DFT results

Within HSE06, Ca3Al3N5 in P-1 is found to have a conventional cell volume of 290.0 Å³ and a number of atoms in the cell of 22.